formula  space group  system  functional  result
cubic ZrMnSr2O6  Fm-3m  (311) surface plane, SrO2 (out of SrO3) termination above Zr, from the bulk band edges  HSE06  surface ionization energy 6.43 eV
C18H26N4NiO4  P-1  -  r2SCAN+rVV10  mean atoms-in-molecules (AIM) charge on N -1.30 e; mean atoms-in-molecules (AIM) charge on H 0.06 e; mean atoms-in-molecules (AIM) charge on Ni 1.26 e; mean atoms-in-molecules (AIM) charge on C 0.41 e; mean atoms-in-molecules (AIM) charge on O -1.25 e